r²SCAN run on tetragonal Sn5GaMg4 in #123 finished: cell volume per atom = 23.4 Å^3/atom
r²SCAN run on monoclinic Zn3Ag2Y2 in #12 finished: formation energy = -0.32 eV per atom
HSE06 run on tetragonal MgMoZr2 in #123 (remark: doubtful: it includes the strain energy of another functional's geometry) finished: formation energy = -0.01 eV per atom
r2SCAN+rVV10 run on trigonal BiPbFrCl6 in #149 finished: magnitude of the Bi quadrupole coupling constant = 3.14 MHz, position of the highest-frequency peak in the bismuth NQR spectrum = 0.524 MHz, principal EFG component Vzz at the Cl site = 7.19 ×10²¹ V/m², Cl-site field-gradient asymmetry parameter = 0.86, magnitude of the Cl quadrupole coupling constant = 14.2 MHz, position of the highest-frequency peak in the chlorine NQR spectrum = 7.93 MHz